LDA gives the TiN-gated AlN/GaN heterostructure (ε = −1%, barrier thickness 8 ML, In at channel plane 2) (remark: planes in order from the GaN) a min. buckling of a nitride atomic layer of 0.56 angstrom, a 2D electron gas depth of 3.48 angstrom and a subband energy separation of 0.937 eV.